Computed values

InAsS4 (space group I-4) / r²SCAN+rVV10 / As–S nearest-neighbor distance 2.18 angstrom / In–S nearest-neighbor distance 2.49 angstrom
C16H12N2O2 (space group P2_1/c) / r²SCAN+rVV10 / H–O nearest-neighbor distance 1.01 angstrom / C–H nearest-neighbor distance 1.08 angstrom / C–N nearest-neighbor distance 1.32 angstrom / C–O nearest-neighbor distance 1.34 angstrom / nearest-neighbour spacing d(C–C) 1.38 angstrom
rock-salt ytterbium(II) sulfide / r²SCAN / Yb–S nearest-neighbor distance 2.78 angstrom
Cl8Co2Cs3Rb (space group P-3m1) / r²SCAN+U+rVV10 / Co–Cl nearest-neighbor distance 2.23 angstrom / Rb–Cl nearest-neighbor distance 3.04 angstrom / Cs–Cl nearest-neighbor distance 3.27 angstrom
C8H20Cu3N2O14P4 (space group P-1) / r²SCAN+rVV10 / H–O nearest-neighbor distance 0.99 angstrom / N–H nearest-neighbor distance 1.04 angstrom / H–C nearest-neighbor distance 1.09 angstrom / C–O nearest-neighbor distance 1.44 angstrom / P–O nearest-neighbor distance 1.52 angstrom / Cu–O nearest-neighbor distance 1.91 angstrom
As6CoNi (space group C2/m) / r²SCAN / Co–As nearest-neighbor distance 2.33 angstrom / Ni–As nearest-neighbor distance 2.36 angstrom
ZrPtAl5 (space group P4/mmm) / r²SCAN / Pt–Al nearest-neighbor distance 2.53 angstrom / nearest-neighbour spacing d(Al–Al) 2.81 angstrom / Zr–Al nearest-neighbor distance 2.89 angstrom
Mg2O8P2Sr (space group P-3) / r²SCAN / P–O nearest-neighbor distance 1.51 angstrom / Mg–O nearest-neighbor distance 1.89 angstrom / Sr–O nearest-neighbor distance 2.57 angstrom
Ca4Hg3Sb (space group I4/mmm) / r²SCAN / Ca–Hg nearest-neighbor distance 3.17 angstrom / Ca–Sb nearest-neighbor distance 3.33 angstrom
C10H8BrNO2 (space group P-1) / r²SCAN+rVV10 / H–N nearest-neighbor distance 1.01 angstrom / H–O nearest-neighbor distance 1.01 angstrom / C–H nearest-neighbor distance 1.08 angstrom / C–O nearest-neighbor distance 1.23 angstrom / nearest-neighbour spacing d(C–C) 1.37 angstrom / C–N nearest-neighbor distance 1.37 angstrom
SbSe2 (space group R-3m) / r²SCAN+rVV10 / Sb–Se nearest-neighbor distance 2.77 angstrom
Rb2S2Se (space group Cmc2_1) / r²SCAN+rVV10 / Se–S nearest-neighbor distance 2.24 angstrom / Rb–S nearest-neighbor distance 3.31 angstrom
F9PbTl3Zn2 (space group P-3m1) / r²SCAN / Zn–F nearest-neighbor distance 1.99 angstrom / Pb–F nearest-neighbor distance 2.42 angstrom / Tl–F nearest-neighbor distance 2.84 angstrom
CrTa (space group P6_3/mmc) / r²SCAN / nearest-neighbour spacing d(Cr–Cr) 2.38 angstrom / Ta–Cr nearest-neighbor distance 2.58 angstrom / nearest-neighbour spacing d(Ta–Ta) 2.94 angstrom
ScZn11Si (space group C2/m) / r²SCAN / nearest-neighbour spacing d(Zn–Zn) 2.52 angstrom / Zn–Si nearest-neighbor distance 2.54 angstrom / Sc–Zn nearest-neighbor distance 3.05 angstrom
Cs7Au4At (space group Cm) / r²SCAN / Cs–Au nearest-neighbor distance 3.44 angstrom / Cs–At nearest-neighbor distance 3.85 angstrom
Pt2Ru (space group Cmcm) / r²SCAN / nearest-neighbour spacing d(Ru–Ru) 2.67 angstrom / Ru–Pt nearest-neighbor distance 2.69 angstrom / nearest-neighbour spacing d(Pt–Pt) 2.71 angstrom
TlBa2Nb3O10 (space group P4/mmm) / r²SCAN / Nb–O nearest-neighbor distance 1.76 angstrom / Ba–O nearest-neighbor distance 2.77 angstrom / Tl–O nearest-neighbor distance 3.15 angstrom
Ag5Au2 (space group C2/c) / r²SCAN / nearest-neighbour spacing d(Ag–Ag) 2.89 angstrom / Ag–Au nearest-neighbor distance 2.89 angstrom
KGdSe2 (space group R-3m) / r²SCAN+rVV10 / Gd–Se nearest-neighbor distance 2.90 angstrom / K–Se nearest-neighbor distance 3.28 angstrom
AlRu3Sc4 (space group R-3m) / r²SCAN / Sc–Ru nearest-neighbor distance 2.69 angstrom / Sc–Al nearest-neighbor distance 2.84 angstrom
InSr12Zn5 (space group Immm) / r²SCAN / nearest-neighbour spacing d(Zn–Zn) 2.54 angstrom / Sr–Zn nearest-neighbor distance 3.31 angstrom / Sr–In nearest-neighbor distance 3.61 angstrom
Cu2Si2Tb (space group I4/mmm) / r²SCAN / nearest-neighbour spacing d(Si–Si) 2.35 angstrom / Cu–Si nearest-neighbor distance 2.37 angstrom / Tb–Si nearest-neighbor distance 3.04 angstrom
AgY4 (space group I4/mmm) / r²SCAN / Y–Ag nearest-neighbor distance 3.14 angstrom / nearest-neighbour spacing d(Y–Y) 3.61 angstrom